DFT results

formula & space group & case & expt. & functional & remark & result \\
\hline
Na3SiSe4 & P21/c & Sb on Se's site, site 4e at 0.48 0.15 0.22 & - & r²SCAN+rVV10 with HSE06 band edges & - & transition level above valence band (+1/0) 0.85 eV; transition level below conduction band (+1/0) 1.88 eV; transition level above valence band (0/-1) 1.65 eV; transition level below conduction band (0/-1) 1.08 eV \\
NaO8Se2Tm & P-1 & - & - & r2SCAN & - & elastic constant (C11) 123 GPa; elastic constant (C12) 29.2 GPa; elastic constant (C13) 48.7 GPa; elastic constant (C22) 137 GPa; elastic constant (C23) 53.3 GPa; elastic constant (C33) 139 GPa \\
AlRu2Sc6 & Immm & - & - & r2SCAN & - & reflectance (450 nm) 52 %; reflectance (550 nm) 57 %; reflectance (633 nm) 58 %; reflectance (650 nm) 58 % \\
F6FeNa3 & P2_1/c & - & - & r²SCAN+U & - & Curie Weiss temperature -1.3 K \\
α-BiNbO4(010) grown on cubic MgAl2O4(111) & - & - & - & r²SCAN+rVV10 & - & work of separation 2.72 J/m²; shortest distance across 1.69 Å; interface dipole 1.39 eV \\
Ag2CrO4 & Pnma & - & - & r2SCAN & - & distance to the next valence band 0.00 eV \\
Cl2LiRb & Cmcm & - & - & r²SCAN+rVV10 & - & elastic constant (C44) 5.3 GPa; elastic constant (C55) 11.0 GPa; elastic constant (C66) 20.2 GPa \\
RaH2 & P63/mmc & - & - & r²SCAN shifted to the HSE06 gap + SOC & - & refractive index at 589 nm (across c) 2.16; refractive index at 589 nm (along c) 2.12 \\
BaBi2F12 & P-1 & - & - & r²SCAN+rVV10 & - & elastic constant (C45) 1.3 GPa; elastic constant (C46) -1.7 GPa; elastic constant (C56) -1.6 GPa \\
CeHPo & P-6m2 & - & - & r2SCAN & Four compounds that might be among its lowest competing phases went uncalculated, so the energy above the hull may be too low & energy above hull 0.0 meV/atom \\
scheelite-type CaMoO4 & - & Vac(O) center & - & r²SCAN with HSE06 band edges & further charges may be stable & emission width at 300 K (electron capture at charge +2) 0.70 eV \\
MnCoZn & P3m1 & - & - & r2SCAN & - & mean Bader basin volume (Mn) 12.0 Å³; mean Bader basin volume (Co) 13.3 Å³; mean Bader basin volume (Zn) 12.8 Å³ \\
BaN8OSi6 & Imm2 & Vac(O) center, in the growth that favours it most & - & r²SCAN with HSE06 band edges & further charges may be stable & formation energy with Fermi level in mid gap 0.53 eV \\
BiCoO6Sr2 & I4/m & - & - & r²SCAN+U & - & sizes of spin moments (with spin-orbit coupling, Co) 2.93 μB \\
Br5GaK4 & I4 & - & - & r2SCAN & - & lowest optical phonon at the zone centre (negative if imaginary) 38.80 cm⁻¹ \\
kesterite AgCuSe4SnZn & - & Ni(Sn) center, in the growth that favours it most & - & r²SCAN+rVV10 with HSE06 band edges & further charges may be stable & formation energy with Fermi level at valence band top (charge 0) 1.25 eV; formation energy with Fermi level at valence band top (charge -1) 1.56 eV; formation energy with Fermi level at valence band top (charge -2) 2.56 eV \\
O6TaVZn & P1 & - & - & PBEsol & - & shear modulus (Hill average) 19.70 GPa; Young's modulus (Hill average) 47.81 GPa; highest zone-centre vibration of the computed cell 972.6 cm⁻¹; Poisson's ratio (Hill average) 0.214; longitudinal speed of sound in a polycrystal 3.257 km/s; transverse speed of sound in a polycrystal 1.965 km/s \\
amorphous Si40Ge28W24Ti8 oxide & - & - & - & r²SCAN with HSE06's shift & a learned potential made the glass & computed Tauc gap 4.524 eV; refractive index at 633 nm 1.644 \\
GePdS2Se & C2/m & N(S) center, site 4i at 0.13 0 0.96 & - & HSE06 & - & transition level above valence band (0/-1) 0.78 eV; transition level below conduction band (0/-1) 1.26 eV \\
Cu3Pd2Y2 & C2/m & - & - & r2SCAN & - & electrons per atom (filled shells, Y 4d) 2.1; band centre from the Fermi level (filled shells, Y 4d) -2.64 eV; electrons per atom (filled shells, Pd 4d) 9.4; band centre from the Fermi level (filled shells, Pd 4d) -3.50 eV; electrons per atom (filled shells, Cu 3d) 9.7; band centre from the Fermi level (filled shells, Cu 3d) -2.96 eV \\
B6Nd & Pm-3m & - & a = 4.12 Å (CaB6 type (D2_1)) & B3LYP & - & lattice constant a 4.141 Å \\
MoN6Zr5 & P-3m1 & - & - & r2SCAN & - & density of states within about 0.4 eV of the Fermi level 0.431 states/eV per atom \\
As2Ba3Bi2Pd4 & P-3m1 & - & - & r²SCAN+rVV10 & - & electrons per atom (filled shells, Ba 5p) 6.0; band centre from the Fermi level (filled shells, Ba 5p) -13.47 eV; electrons per atom (filled shells, Pd 4d) 9.4; band centre from the Fermi level (filled shells, Pd 4d) -2.93 eV; electrons per atom (filled shells, Bi 6s) 1.8; band centre from the Fermi level (filled shells, Bi 6s) -11.30 eV \\
O6PtSr2Zn & R-3 & - & - & r2SCAN & - & rms displacement at 298 K (Sr, c) 0.095 Å; rms displacement at 298 K (Sr, perpendicular to c) 0.095 Å; rms displacement at 298 K (Zn, c) 0.077 Å; rms displacement at 298 K (Zn, perpendicular to c) 0.077 Å; rms displacement at 298 K (Pt, c) 0.062 Å; rms displacement at 298 K (Pt, perpendicular to c) 0.061 Å \\